CaAgIn2 (R3m)
functional: MS0
cell volume V (hexagonal axes, Z = 3): 313.5 Å³